Formula & Space group & Case & Theory & Interchain E$_b$ (HSE06, no vdW) [meV/Å] \\
\hline
NbI$_2$Br$_2$ & Immm & scheme: MBD-FI, parts: chains & HSE06 without dispersion (on r2SCAN+D3's structures) & -2 \\